formula  symmetry  case  theory  longest distance from S to its first shell of neighbours [Å]  mean transverse strain [%]
monoclinic Cu₂SiS₃  Cc  +3.6% [001] uniaxial strain  DFT-r2SCAN  2.328  -1.022